Computed values

When delafossite YbAgO2 is calculated with HSE06, the calculated minimum vertical gap between the valence and conduction bands is 3.99 eV.

We ran r²SCAN on the 121Sb Mössbauer resonance in CaPtSbO6 in P-31c, #163 and found that its isomer shift (IS) at the Sb site relative to InSb is 6.80 mm/s, its quadrupole coupling eQV_zz at the Sb site is -3.26 mm/s, its electric field gradient Vzz at Sb is 7.42 ×10²¹ V/m² and its quadrupole asymmetry parameter for antimony is 0.00.

When orthorhombic ScGe2(010)/cubic V3Si(110) is calculated with r²SCAN+rVV10, the work of separation is 4.54 J/m2, the shortest interfacial contact distance is 2.42 Å and the contact potential Vc is 0.86 eV.

We ran r²SCAN on clinoenstatite-type magnesium metagermanate and found that its specific heat (300 K) is 0.621 J g⁻¹ K⁻¹.

When Ti2Te3 in R-3, #148 (biaxial ε∥ = -1.5%, (10-10) plane) is calculated with PBEsol+DMFT, the maximum PM-phase persistent d-shell moment is 0.372 Bohr magnetons, the maximum instantaneous local moment of a d shell is 1.652 Bohr magnetons and the mass enhancement factor is 1.326.

When Ta3Ir6CuAu2 in Immm, #71 is calculated with MACE-MPA-0 (machine-learned potential), the compression modulus is 280 GPa.

We ran r²SCAN on Li2RhGa in F-43m, #216 and found that its stiffness matrix element C11 is 114 GPa, its stiffness matrix element C12 is 78.3 GPa and its stiffness matrix element C44 is 62.2 GPa.

We ran r²SCAN + SOC on nickel monophosphide in Pbca, #61 (remark: The undoped crystal's own electrons and holes change the coefficient by 10 μV/K or more up to 10²¹ per cm³ at 300 K, up to 10²¹ at 600 K and up to 10²¹ at 900 K, and the second set's often at heavier doping and lower temperature too. Those values, of which some even have their sign reversed, hang on the overlap, and on giving electrons and holes the same relaxation time. r2SCAN can close a real gap. HSE06 gives these bands no gap) and found that its Seebeck coefficient α at 300 K without doping is -4 μV K⁻¹, its Seebeck coefficient α at 600 K without doping is -9 μV K⁻¹ and its Seebeck coefficient α at 900 K without doping is -12 μV K⁻¹.